crystal  space group  method  remark  result
Ag1 Cl3 Mg1  No. 148  r2SCAN+rVV10  -  unit-cell volume (hexagonal axes) 655.8 Å³; number of atoms in the cell 30
As3 Ba5  No. 193  DFT-r2SCAN  -  unit cell volume 604.2 Å³; number of formula units Z 2
rock-salt VN  Fm-3m  GFN1-xTB (tight binding)  -  unit cell volume (Z = 4) 66.42 Å³; volume per atom 8.303 Å³
KNa2VO4  I-42m  DFT-PBEsol  -  cell volume 239.2 Å³; number of atoms in the cell 16; volume per atom 14.95 Å³
Br1 In1 Te1  No. 14  optB86b-vdW  -  volume of the unit cell 415.9 Å³; number of formula units Z 4
C5 Nb2 Ta2 Ti1  No. 160  PET-MAD-S 1.6 (machine-learned potential)  -  cell volume (hexagonal axes) 330.0 Å³; number of formula units Z 3
N5 P3  No. 58  DFT-r2SCAN  -  unit cell volume (32 atoms) 302.7 Å³
CuLaO2  R-3m  PET-OMAD-S (machine-learned potential)  doubtful: it relaxed to a cell whose proportions differ from the given one's by over 8%  volume of the unit cell (hexagonal axes, 12 atoms) 160.4 Å³; volume per atom 13.37 Å³
Br4 Ga1 Li1  No. 14  r2SCAN+rVV10  -  cell volume 669.6 Å³; number of atoms in the cell 24; volume per atom 27.90 Å³
Cd2 F6 Sr1  No. 162  DFT-r2SCAN  -  unit cell volume 149.4 Å³; number of atoms in the cell 9; volume per atom 16.60 Å³
Ga2 Mg1 N4 Sn1  No. 82  DFT-r2SCAN  -  cell volume 201.0 Å³; number of formula units Z 2
C1 N2 O3 Ti6  No. 12  r2SCAN+D3(BJ)-ATM  -  cell volume (24 atoms) 232.9 Å³; volume per atom 9.704 Å³